Calculations on Ta2FeCo (Amm2) with r2SCAN yield an E above hull of 149 meV atom⁻¹, an E_coh of 6.34 eV/atom, a N(E_F) of 0.69 per eV per atom, a bare linear specific-heat coefficient γ_b of 6.48 mJ/(mol K²), a ρ_calc of 14 g/cc and a formation energy per atom including spin-orbit coupling of -0.020 eV/atom.